{"formula": "monoclinic BiSbSeTe₂", "sg": "No. 11", "case": "two-dimensional structure, thickness of 2 layers", "xc": "MACE-MPA-0+D3(BJ) (machine-learned potential)", "cleavage energy Ecl [J/m²]": 0.4}
{"formula": "rhombohedral bismuth sulfide (Bi₂S₃)", "sg": "No. 166", "case": "two-dimensional structure, 1-layer slab", "xc": "rev-vdW-DF2", "cleavage energy Ecl [J/m²]": 0.3}
{"formula": "tetradymite-type Sb₂SeTe₂", "case": "two-dimensional structure, thickness of 3 layers", "xc": "PET-OMAD-S+D3(BJ) (machine-learned potential)", "cleavage energy Ecl [J/m²]": 0.7}
{"formula": "monoclinic S₂Se₂SnTa", "sg": "No. 6", "case": "two-dimensional structure, thickness of 2 layers", "xc": "PBE+D3(BJ)", "cleavage energy Ecl [J/m²]": 0.4}
{"formula": "trigonal HfSTe", "sg": "No. 156", "case": "two-dimensional structure, thickness of 2 layers", "xc": "rev-vdW-DF2", "cleavage energy Ecl [J/m²]": 0.3}
{"formula": "trigonal SSeTi", "sg": "No. 156", "case": "two-dimensional structure, thickness of 2 layers", "xc": "PBE+D3(BJ)", "cleavage energy Ecl [J/m²]": 0.6}
{"formula": "monoclinic Bi₂Sb₄Se₂Te₇", "sg": "No. 12", "case": "two-dimensional structure, 1-layer slab", "xc": "PET-OMat-S+D3(BJ) (machine-learned potential)", "cleavage energy Ecl [J/m²]": 0.4}
{"formula": "3R-WS2", "sg": "R3m", "case": "sheet, 3 layers", "xc": "PET-MAD-S 1.6+D3(BJ) (machine-learned potential)", "cleavage energy Ecl [J/m²]": 0.5}
{"formula": "BiSb5Te9", "sg": "Cm", "case": "sheet, 1 layer", "xc": "PET-OMAD-S+D3(BJ) (machine-learned potential)", "cleavage energy Ecl [J/m²]": 0.8}
{"formula": "trigonal HfSe₆SnZr", "sg": "No. 149", "case": "two-dimensional structure, thickness of 2 layers", "xc": "PET-OMat-S+D3(BJ) (machine-learned potential)", "cleavage energy Ecl [J/m²]": 0.4}
{"formula": "rhombohedral gallium telluride (GaTe)", "sg": "No. 160", "case": "two-dimensional structure, thickness of 3 layers", "xc": "PET-OMat-S+D3(BJ) (machine-learned potential)", "cleavage energy Ecl [J/m²]": 0.3}
{"formula": "monoclinic nickel metavanadate (NiV₂O₆)", "sg": "No. 12", "case": "two-dimensional structure, 1-layer slab", "xc": "rev-vdW-DF2", "cleavage energy Ecl [J/m²]": 0.3}
{"formula": "BiInSe3", "sg": "C2/m", "case": "sheet, 2 layers", "xc": "PET-OMat-S+D3(BJ) (machine-learned potential)", "cleavage energy Ecl [J/m²]": 0.4}
{"formula": "monoclinic arsenic triselenide (As₂Se₃)", "sg": "No. 12", "case": "two-dimensional structure, 1-layer slab", "xc": "PET-OMAD-S+D3(BJ) (machine-learned potential)", "cleavage energy Ecl [J/m²]": 0.8}
{"formula": "monoclinic MoSe₄Ta", "sg": "No. 8", "case": "two-dimensional structure, 1-layer slab", "xc": "r2SCAN+D3(BJ)", "cleavage energy Ecl [J/m²]": 0.5}
{"formula": "monoclinic ordered Hf₀.₇₅Ti₀.₂₅S₂", "sg": "No. 10", "case": "two-dimensional structure, 1-layer slab", "xc": "r2SCAN+D3(BJ)", "cleavage energy Ecl [J/m²]": 0.3}